Y₂Cu₂Sn (Immm) by r²SCAN => 5p-projected electron count per Sn site in the occupied bands 3.4, Sn 5p-band center vs. EF (occupied states) -2.77 eV
Ba₂CaPd₂ (Immm) by r²SCAN => 5p-projected electron count per Ba site in the occupied bands 6.0, Ba 5p-band center vs. EF (occupied states) -14.13 eV, 4d-projected electron count per Pd site in the occupied bands 9.7, Pd 4d-band center vs. EF (occupied states) -2.66 eV
Ni₅IrGa₆ (C2/m) by r²SCAN => 4p-projected electron count per Ga site in the occupied bands 2.4, Ga 4p-band center vs. EF (occupied states) -4.93 eV
Ti₃CoAl₃Si₂ (P6̄2m) by r²SCAN => 3d-projected electron count per Ti site in the occupied bands 3.0, Ti 3d-band center vs. EF (occupied states) -1.92 eV, 3d-projected electron count per Co site in the occupied bands 8.0, Co 3d-band center vs. EF (occupied states) -2.07 eV, 3p-projected electron count per Al site in the occupied bands 2.4, Al 3p-band center vs. EF (occupied states) -4.16 eV
LaNiPt₂ (R3̄m) by r²SCAN => 5d-projected electron count per La site in the occupied bands 2.2, La 5d-band center vs. EF (occupied states) -3.24 eV, 4f-projected electron count per La site in the occupied bands 0.2, La 4f-band center vs. EF (occupied states) -2.37 eV, 3d-projected electron count per Ni site in the occupied bands 8.8, Ni 3d-band center vs. EF (occupied states) -1.62 eV
BaRuAs (P4/nmm) by r2SCAN+rVV10 => 4p-projected electron count per As site in the occupied bands 3.8, As 4p-band center vs. EF (occupied states) -3.95 eV
Hf₆Ga₂B (P6̄2m) by r²SCAN => 2p-projected electron count per B site in the occupied bands 2.7, B 2p-band center vs. EF (occupied states) -2.35 eV
Mg₃RuPd₂In₃ (P6̄2m) by r²SCAN => 5p-projected electron count per In site in the occupied bands 2.5, In 5p-band center vs. EF (occupied states) -2.98 eV
Na₂CoGaO₄ (R3̄m) by r2SCAN+U => 3d-projected electron count per Co site in the occupied bands 7.2, occupied Co 3d band center relative to the valence band maximum -1.80 eV, 4s-projected electron count per Ga site in the occupied bands 0.5, occupied Ga 4s band center relative to the valence band maximum -5.70 eV, 4p-projected electron count per Ga site in the occupied bands 0.7, occupied Ga 4p band center relative to the valence band maximum -3.68 eV
Hf₂Ni₂Ir₂ZnAl (P4̄m2) by r²SCAN => 5d-projected electron count per Hf site in the occupied bands 3.2, Hf 5d-band center vs. EF (occupied states) -3.40 eV, 3d-projected electron count per Ni site in the occupied bands 8.9, Ni 3d-band center vs. EF (occupied states) -2.12 eV, 5d-projected electron count per Ir site in the occupied bands 8.1, Ir 5d-band center vs. EF (occupied states) -3.40 eV
C₆H₆CrN₄S₂ (P2₁2₁2₁) by r2SCAN+rVV10 => 3d-projected electron count per Cr site in the occupied bands 4.5, occupied Cr 3d band center relative to the valence band maximum -2.17 eV, 2p-projected electron count per C site in the occupied bands 2.5, occupied C 2p band center relative to the valence band maximum -6.98 eV, 2p-projected electron count per N site in the occupied bands 3.7, occupied N 2p band center relative to the valence band maximum -5.99 eV
SrIrSn (C2/m) by r²SCAN => 5d-projected electron count per Ir site in the occupied bands 8.3, Ir 5d-band center vs. EF (occupied states) -2.37 eV, 5s-projected electron count per Sn site in the occupied bands 1.6, Sn 5s-band center vs. EF (occupied states) -7.51 eV, 5p-projected electron count per Sn site in the occupied bands 3.1, Sn 5p-band center vs. EF (occupied states) -2.66 eV
Ca₂RhIr₃As₄ (P4̄m2) by r²SCAN => 4d-projected electron count per Rh site in the occupied bands 8.3, Rh 4d-band center vs. EF (occupied states) -2.97 eV, 5d-projected electron count per Ir site in the occupied bands 8.0, Ir 5d-band center vs. EF (occupied states) -3.34 eV, 4s-projected electron count per As site in the occupied bands 1.6, As 4s-band center vs. EF (occupied states) -12.37 eV
Sn₅O₂(PO₄)₂ (P1̄) by r²SCAN => 5s-projected electron count per Sn site in the occupied bands 1.6, occupied Sn 5s band center relative to the valence band maximum -3.91 eV, 5p-projected electron count per Sn site in the occupied bands 1.2, occupied Sn 5p band center relative to the valence band maximum -3.17 eV, 3p-projected electron count per P site in the occupied bands 1.1, occupied P 3p band center relative to the valence band maximum -6.36 eV
La5Ru2Ag2 (Cmce) by r²SCAN => 5d-projected electron count per La site in the occupied bands 2.2, La 5d-band center vs. EF (occupied states) -1.87 eV, 4f-projected electron count per La site in the occupied bands 0.2, La 4f-band center vs. EF (occupied states) -1.59 eV, 4d-projected electron count per Ru site in the occupied bands 7.4, Ru 4d-band center vs. EF (occupied states) -1.94 eV
BiInS₂ (P2₁/m) by r2SCAN+rVV10 => 6s-projected electron count per Bi site in the occupied bands 1.9, Bi 6s-band center vs. EF (occupied states) -10.85 eV, 6p-projected electron count per Bi site in the occupied bands 2.7, Bi 6p-band center vs. EF (occupied states) -2.99 eV, 5s-projected electron count per In site in the occupied bands 0.9, In 5s-band center vs. EF (occupied states) -6.98 eV